crystal & symmetry & theory & result \\
\hline
Ca4ScAg5 & P4/mmm & DFT-r2SCAN & rigidity modulus 18.8 GPa; Young's modulus 49.7 GPa; Poisson's ratio (μ) 0.32; density 5.18 g/cm3; bulk modulus 46.5 GPa; elastic anisotropy index Aᵁ 0.15 \\
Mn5PdS8 & F-43m & DFT-r2SCAN & rigidity modulus 21.3 GPa; Young's modulus 58.5 GPa; Poisson's ratio (μ) 0.37; density 4.15 g/cm3; bulk modulus 76.9 GPa; elastic anisotropy index Aᵁ 2.2 \\
CoMnB2 & Pmc21 & DFT-r2SCAN & rigidity modulus 155 GPa; Young's modulus 387 GPa \\
PdTi2S4 & C2/m & DFT-r2SCAN & rigidity modulus 36.3 GPa; Young's modulus 95.7 GPa; Poisson's ratio (μ) 0.32; density 4.49 g/cm3; bulk modulus 85.9 GPa; elastic anisotropy index Aᵁ 1.6 \\